Values from experiment

Al70Pd20Re10 (icosahedral quasicrystal) | measured | Sommerfeld coefficient 0.26 ×10⁻⁴ k_B/K per atom
Ca65Al35 (amorphous) | measured | Sommerfeld coefficient 2.1 ×10⁻⁴ k_B/K per atom